Within DFT (r2SCAN), tetragonal yttrium nickel ruthenium phosphide (YNiRuP2) (space group I-4m2, no. 119) is found to have a total magnetic moment per formula unit of 0.00 μB.

Within DFT (r2SCAN), Sc6NiTe2 (space group P-62m) is found to have a total magnetic moment per formula unit of 0.68 μB.

Within DFT (PBE), triclinic Hf6O9N2 (space group P1, no. 1) is found to have a total magnetic moment per formula unit of 0.00 μB.

ferroelectric LiNbO3 (space group R3c) was studied in DFT (r2SCAN), where its total magnetic moment per formula unit equals 0.00 μB.

Within DFT (r2SCAN), trigonal tungsten carbide (W2C) (space group P-31m, no. 162) is found to have a total magnetic moment per formula unit of 0.00 μB.

Within DFT (r2SCAN), CaFe2Ge2 (space group C2/m) is found to have a total magnetic moment per formula unit of 0.00 μB.

orthorhombic potassium samarium oxide (K3SmO3) (space group Imma, no. 74) was studied in DFT (r2SCAN) (remark: 4f moments left out), where its total magnetic moment per formula unit equals 0.00 μB.

orthorhombic sodium lithium cobalt oxide (Na2Li4Co2O5) (space group Pmn2_1, no. 31) was studied in r2SCAN+U, where its total magnetic moment per formula unit equals 0.00 μB.